First-principles data

At the r2SCAN level, ZnIn2SnAs4 (I-42m) shows a unit cell volume (Z = 2) of 429.9 Å³.
According to r2SCAN, sulvanite-type Cu3VTe4 (P-43m) has a unit cell volume of 206.4 Å³ and a number of atoms in the cell of 8.
At the r2SCAN level, Li2SiN2 (P42/nmc) shows a unit cell volume of 83.70 Å³ and a number of atoms in the cell of 10.
According to rVV10, ordered Mo0.5W0.5NbSe4 (Pmm2) has a unit cell volume of 265.1 Å³ and a number of atoms in the cell of 12.
At the r2SCAN+U level, Mn3O5 (P-1) shows a unit cell volume (16 atoms) of 165.4 Å³.
According to r2SCAN, AgPd5Al9 (R3) has a unit cell volume (hexagonal axes) of 727.2 Å³ and a number of formula units Z of 3.
At the PET-OMAD-S+D3(BJ) (machine-learned potential) level, Al2CO (R-3m) shows a unit cell volume (hexagonal axes) of 233.8 Å³ and a number of atoms in the cell of 24.
At the MACE-MPA-0 (machine-learned potential) level, SrPbSn2O6 (I-42m) shows a unit cell volume of 276.6 Å³, a number of formula units Z of 2 and a volume per atom of 13.83 Å³.
According to r2SCAN, SiC (P63mc) has a unit cell volume of 670.7 Å³ and a number of atoms in the cell of 64.
At the PBE level, ZrWSi2 (P-6m2) shows a unit cell volume of 69.98 Å³, a number of formula units Z of 1 and a volume per atom of 17.49 Å³.
At the HSE06+D3 level, CHP5O3 (Cc) shows a unit cell volume of 573.3 Å³ and a number of formula units Z of 4.
According to LDA, Be3CdO4 (Pm) has a unit cell volume (Z = 1) of 72.76 Å³.
According to r2SCAN, Mg8CuZn4 (I4/m) has a unit cell volume of 485.4 Å³ and a number of atoms in the cell of 26.
According to r2SCAN, MnCuF6 (R-3) (remark: not the ground state) has a unit cell volume (hexagonal axes, Z = 3) of 275.6 Å³.
According to mBEEF, Ta2Co3Ni (R-3m) has a unit cell volume (hexagonal axes) of 218.0 Å³ and a number of atoms in the cell of 18.
At the r2SCAN+D3(BJ) level, Au2InGaO4 (P-6m2) shows a unit cell volume of 211.2 Å³ and a number of formula units Z of 2.
According to PBEsol, Sc6Ni2Ga3Sn (I4mm) has a unit cell volume of 428.3 Å³ and a number of formula units Z of 2.
At the CHGNet 0.3.0 (machine-learned potential) level, VRuO4 (Cmmm) (remark: doubtful: it relaxed to a cell whose proportions differ from the given one's by over 8%) shows a unit cell volume of 127.9 Å³ and a number of atoms in the cell of 12.
At the r2SCAN+U+rVV10 level, tetragonal MnV2O4 (I41/amd) shows a unit cell volume of 308.0 Å³, a number of formula units Z of 4 and a volume per atom of 11.00 Å³.
According to PBEsol, ordered PbZr0.5Ti0.5O3 (R3m) has a unit cell volume (hexagonal axes) of 399.0 Å³ and a number of atoms in the cell of 30.
According to PET-OMat-S (machine-learned potential), ordered In0.5Ga0.5P0.5Sb0.5 (P3m1) has a unit cell volume (4 atoms) of 113.7 Å³ and a volume per atom of 28.42 Å³.
At the r2SCAN level, Ca2AuH3 (P-3m1) shows a unit cell volume of 89.82 Å³ and a number of atoms in the cell of 6.
According to r2SCAN, Na2ThIr4Si4 (I4/mmm) has a unit cell volume (Z = 2) of 400.0 Å³ and a volume per atom of 18.18 Å³.
At the r2SCAN level, Ga5PSb4 (P4/mmm) shows a unit cell volume of 217.2 Å³ and a number of atoms in the cell of 10.
According to PET-OMAD-S (machine-learned potential), W3Mo4 (R3m) has a unit cell volume (hexagonal axes) of 325.4 Å³, a number of atoms in the cell of 21 and a volume per atom of 15.50 Å³.
At the revPBE level, HfCo3Al2 (P6/mmm) shows a unit cell volume (Z = 1) of 83.58 Å³.
According to HSE06, CdRh2Al (Fm-3m) has a unit cell volume of 235.2 Å³ and a number of formula units Z of 4.
According to r2SCAN, BaTeO3 (P21/m) has a unit cell volume of 187.5 Å³ and a number of atoms in the cell of 10.
According to r2SCAN, columbite CaNb2O6 has a unit cell volume of 452.5 Å³ and a number of atoms in the cell of 36.
At the PBE level, Pt10AuAlAsP (Pmm2) shows a unit cell volume (Z = 1) of 224.0 Å³ and a volume per atom of 16.00 Å³.
At the LDA level, ZrAl2 (P6/mmm) shows a unit cell volume of 52.00 Å³ and a number of atoms in the cell of 3.
At the r2SCAN level, Ta3Sb5O16 (P-1) shows a unit cell volume of 324.0 Å³ and a number of atoms in the cell of 24.